First-principles data

Crystal & Space group & Functional & Result \\
\hline
Cu$_{2}$AgInTiSe$_{4}$ & #111 & HSE06 & cell volume 233.9 Å³; number of atoms in the cell 9; volume per atom 25.99 Å³ \\
Co$_{2}$Al$_{2}$S$_{5}$ & #6 & r²SCAN+rVV10 & cell volume 339.5 Å³; number of atoms in the cell 18 \\
Ca$_{3}$Ni$_{2}$In$_{7}$ & #65 & PBE & cell volume (24 atoms) 593.5 Å³ \\
Mg$_{2}$Ni$_{2}$Sn & #71 & r2SCAN & cell volume 165.1 Å³; number of atoms in the cell 10 \\
antifluorite Rb2S & Fm-3m & PBEsol & cell volume 453.0 Å³; number of atoms in the cell 12 \\
platinum tetrafluoride (PtF$_{4}$) & #109 & HSEsol & cell volume (20 atoms) 256.4 Å³ \\
Te$_{3}$SeO$_{8}$ & #6 & r²SCAN+D3(BJ) & cell volume 178.6 Å³; number of atoms in the cell 12 \\
CaTaIr & #129 & PET-OMat-S (machine-learned potential) & cell volume 142.2 Å³; number of atoms in the cell 6 \\